Calculated properties

Task: estimate the r²SCAN result for GaRhV6 (Pm-3).
Answer: superconducting energy gap 1.2 meV, relative spread of the superconducting gap 48 %, λL 90 nm, coherence length ξ 22 nm, renormalized Sommerfeld coefficient γ0(1 + λep) 30 mJ/(K² mol of formula units) and D(EF) including both spins 0.93 per eV per atom

Q: What does r²SCAN with HSE06 band edges give for Li on Mg's site in BaMg(CO3)2 (R-3) (remark: further charges may be stable)?
A: The charge-state transition level (−/0) referenced to the VBM is 1.44 eV and the charge-state transition level (−/0) under the CBM is 4.82 eV.

Q: What does HSE06 give for P2PtRb3 (C2/c)?
A: The theoretical band gap with SOC is 0.00 eV.

Q: What does r²SCAN give for Al3As3Ga4N4 (R3m)?
A: The formation energy per atom is -0.36 eV/atom.